DFT results

| Crystal | Symmetry | Functional | Result |
|---|---|---|---|
| tetragonal intermetallic TiNi14Ga | P4/mmm | r2SCAN meta-GGA | magnitude of the Ga quadrupole coupling constant 0.667 MHz; frequency of the uppermost Ga NQR line 0.334 MHz |
| monoclinic intermetallic CaAg11Zn | C2/m | r2SCAN meta-GGA | magnitude of the Zn quadrupole coupling constant 14.1 MHz; frequency of the uppermost Zn NQR line 4.17 MHz |
| orthorhombic intermetallic NiCuGa2 | Pnma | r2SCAN meta-GGA | magnitude of the Cu quadrupole coupling constant 11.4 MHz; frequency of the uppermost Cu NQR line 6.26 MHz |
| rhombohedral Cs3SbSeS3 | R3c | r2SCAN+rVV10 | magnitude of the S quadrupole coupling constant 32.6 MHz; frequency of the uppermost S NQR line 16.3 MHz |
| monoclinic strontium manganese tungsten oxide (Sr2MnWO6) | P21/c | r2SCAN+U | magnitude of the Mn quadrupole coupling constant 3.70 MHz; frequency of the uppermost Mn NQR line 1.09 MHz; V_zz(W) 1.74 ×10²¹ V/m²; η_Q(W) 0.60 |
| triclinic strontium vanadium oxide (SrVO3) | P-1 | r2SCAN+U | magnitude of the V quadrupole coupling constant 6.29 MHz; frequency of the uppermost V NQR line 1.33 MHz |
| Sc2In3Al | Cmmm | r2SCAN meta-GGA | magnitude of the Al quadrupole coupling constant 9.09 MHz; frequency of the uppermost Al NQR line 2.50 MHz |
| SrPdPtGe2 | I-4m2 | r2SCAN meta-GGA | magnitude of the Pd quadrupole coupling constant 52.0 MHz; frequency of the uppermost Pd NQR line 15.6 MHz; V_zz(Ge) 6.19 ×10²¹ V/m²; η_Q(Ge) 0.19; magnitude of the Ge quadrupole coupling constant 29.3 MHz; frequency of the uppermost Ge NQR line 4.87 MHz |